CH$_{2}$N$_{2}$ (Fdd2) | PBEsol, for one domain at 0 K | magnitude of the longitudinal piezoelectric coefficient d$_{33}$ along c: 1.0 pC/N
RuRh (P$\bar{3}$m1) | PET-OMAD-S (machine-learned potential) | bulk modulus: 309 GPa